Simulation summary

formula  symmetry  case  experimental value  theory  remark  result
Zn2MgAs2  P-3m1  -  -  DFT (r2SCAN)  -  ν of the strongest IR band 179 cm^-1; intensity of the strongest infrared line 1028 km/mol; sum of IR intensities 2450 km/mol; highest LO frequency of the IR-active modes 273 cm^-1
WO5As  C2/c  -  -  r²SCAN+U  -  stiffness matrix element C11 276 GPa; stiffness matrix element C12 39.6 GPa; stiffness matrix element C13 113 GPa; stiffness matrix element C22 51.4 GPa; stiffness matrix element C23 36.6 GPa; stiffness matrix element C33 254 GPa
Tl2NiSnTe4  I-42m  -  -  DFT (r2SCAN)  -  largest local magnetic moment (spin contribution) 1.169 μB
Y2OS2  P21/c  -  -  DFT (r2SCAN)  -  square root of the a-axis mean-square displacement of Y at 298 K 0.078 angstrom; root mean square displacement (RMSD) of Y along the crystallographic b axis at 298 K 0.075 angstrom; rms displacement of Y along c at 298 K 0.076 angstrom; square root of the a-axis mean-square displacement of O at 298 K 0.079 angstrom; root mean square displacement (RMSD) of O along the crystallographic b axis at 298 K 0.078 angstrom; rms displacement of O along c at 298 K 0.079 angstrom
CdTe/Hg0.5625Mg0.4375Te on CdTe(110)  -  -  -  HSE06 with spin–orbit coupling  -  CBM of Hg0.5625Mg0.4375Te relative to CdTe -0.295 eV; VBM of CdTe relative to Hg0.5625Mg0.4375Te -0.010 eV; calculated band gap Eg of CdTe 1.266 eV; calculated band gap Eg of Hg0.5625Mg0.4375Te 0.961 eV
Ga2Mg3Ca2  C2/m  -  -  DFT (r2SCAN)  -  Vzz(Ca) 1.21 ×10²¹ V/m²; η of the EFG at Ca 0.95; magnitude of the Ca quadrupole coupling constant 1.19 MHz; highest zero-field quadrupole resonance frequency of the Ca nuclei 0.230 MHz; Vzz(Ga) 4.04 ×10²¹ V/m²; η of the EFG at Ga 0.66
SnInBa2Te5  Cmc21  Sn-119 Moessbauer spectrometry  -  r²SCAN+rVV10  -  isomeric shift of Sn referred to CaSnO3 or SnO2 2.86 mm/s; quadrupole splitting ΔEQ of Sn 0.53 mm/s; Vzz(Sn) -6.33 ×10²¹ V/m²; η of the EFG at Sn 0.15
Ga2CoFe  I4/mmm  -  -  DFT (r2SCAN)  -  bulk modulus 156 GPa
Sn2PaK3Te6  C2/m  -  -  r²SCAN+rVV10  -  avg. Bader vol. (K) 22.7 Å^3; avg. Bader vol. (Pa) 22.6 Å^3; avg. Bader vol. (Sn) 26.0 Å^3; avg. Bader vol. (Te) 48.3 Å^3
Pt2NiMg  Cmmm  -  -  DFT (r2SCAN)  -  unscreened free-carrier plasma energy ħω_p 6.02 eV; minimum unscreened ħω_p over polarizations 5.70 eV; −ε1/ε2 at 633 nm 0.41; solar absorptance αs (opaque) 33 %; VLT (10 nm film) 24 %; width of the photon-energy range with hyperbolic dispersion 0.00 eV
(110)-oriented GaNi5Ir2 surface  Fmmm  8.3 Å thick film  -  DFT (r2SCAN)  -  calculated energy band gap 0.00 eV
C5H5N5O  P21/c  -  -  hybrid DFT (HSE06)  -  calculated minimum direct band gap 4.33 eV; calculated SOC-corrected band gap 4.33 eV
Be2SiO4  R-3  -  formation enthalpy -2145.6 kJ/mol (298 K)  BLYP  -  formation energy from the elements -2.92 eV/atom
B1 MgS  -  -  cohesive energy 4 eV per atom (from formation heats)  diffusion Monte Carlo on cohesion (with LDA's fixed nodes)  -  atomisation energy per atom calculated with diffusion QMC 3.93 eV/atom
largely disordered Ca3W/a-ZrO2, with 7 O/nm² at the interface  -  -  -  r²SCAN with HSE06 band edges  a learned potential made the glass; doubtful  Schottky barrier to the valence band 4.373 eV
Pu3MnTl4O12  Im-3m  -  -  r²SCAN+U  -  site-projected magnetic moment of Mn 4.30 μB; site-projected magnetic moment of Pu 2.15 μB
Nb2Ba4O9  P-3m1  -  -  DFT (r2SCAN)  -  Vzz(Nb) 4.23 ×10²¹ V/m²; η of the EFG at Nb 0.00; magnitude of the Nb quadrupole coupling constant 32.7 MHz; highest zero-field quadrupole resonance frequency of the Nb nuclei 5.45 MHz
ZrTaN2  Pmma  on the lattice of TaNbN2  -  LAK  -  electronic density of states near the Fermi level (within about 0.2 eV) 0.341 states/eV per atom
ZrCu2TeSe2  C2/m  -  -  DFT (r2SCAN)  -  average net Bader charge per Cu atom 0.28 e; average net Bader charge per Zr atom 1.84 e; average net Bader charge per Te atom -0.66 e; average net Bader charge per Se atom -0.87 e
Al2AuIr2CrTi2  P-4m2  -  -  DFT (r2SCAN)  -  Vzz(Ti) -0.36 ×10²¹ V/m²; η of the EFG at Ti 0.24; magnitude of the Ti quadrupole coupling constant 2.15 MHz; highest zero-field quadrupole resonance frequency of the Ti nuclei 0.457 MHz; Vzz(Cr) 0.62 ×10²¹ V/m²; η of the EFG at Cr 0.00
MoO8P2  Pnma  -  -  DFT (r2SCAN)  -  formation energy from the elements -2.16 eV/atom
Rb2LuScO4  Pmma  -  -  hybrid DFT (HSE06)  -  calculated minimum direct band gap 5.09 eV
SnFeMn6N2  P4/mmm  -  -  DFT (r2SCAN)  -  nearest-neighbour bond length d(Mn–N) 1.98 angstrom; nearest-neighbour bond length d(Mn–Fe) 2.76 angstrom; nearest-neighbour bond length d(Mn–Sn) 2.85 angstrom
MgAgCaSr  P-1  superlattice with 2/2 periodicity  -  PET-MAD-S 1.6 (machine-learned potential)  doubtful: it relaxed to a cell whose proportions differ from the given one's by over 8%  shear modulus (VRH average) 10.38 GPa; E_VRH 27.41 GPa; Hill-averaged Poisson ratio 0.321; polycrystalline longitudinal sound velocity 3.455 km s⁻¹; speed of sound (shear waves, polycrystal) 1.776 km s⁻¹; ΘD (elastic) 185.0 K